DFT results

* V₃Cu₂AgSr₂O₁₂ (space group C2/c, #15): r²SCAN+U net magnetization 0.00 μB/atom
* SnMgNa₂ (space group P6₃/mmc, #194): HSE06+D3 net magnetization 0.00 μB/atom
* WK₄O₅ (space group I4, #79): r²SCAN net magnetization 0.00 μB/atom
* D88 Zr₅Si₃: r²SCAN net magnetization 0.00 μB/atom
* Hg2SbOF6 (space group Fd-3m): r²SCAN+rVV10 net magnetization 0.00 μB/atom
* UKF₆ (space group R3̄, #148): EV93 net magnetization 0.12 μB/atom
* Rh₂Fe₃ (space group R3̄m, #166): r²SCAN net magnetization 2.25 μB/atom; vs observed: Fe0.6Rh0.4 (alloy): saturation moment per atom = 2.26 μB (0 K)
* In₂Au₁₁Ag₇ (space group P4mm, #99): r²SCAN net magnetization 0.00 μB/atom
* AlMnSm₃S₇ (space group P6₃, #173): r²SCAN (remark: 4f moments left out) net magnetization 0.00 μB/atom
* AlZnON (space group P4₁2₁2, #92): r²SCANh net magnetization 0.00 μB/atom
* NiRbH₃ (space group P6₃/mmc, #194): r²SCAN net magnetization 0.00 μB/atom
* Sc₃C₂Sb (space group P6₃/mmc, #194): r²SCAN net magnetization 0.03 μB/atom
* bromellite (BeO): HSEsol net magnetization 0.00 μB/atom
* B₂SO₆ (space group Ibam, #72): HSE06 net magnetization 0.00 μB/atom
* CoSrGe₂ (space group R3̄m, #166), (112̄0) surface plane, 8.0 Å film: vdW-DF-cx (remark: doubtful) net magnetization 0.01 μB/atom
* CuCeBaTe₃ (space group Cmcm, #63): r²SCAN+rVV10 net magnetization 0.00 μB/atom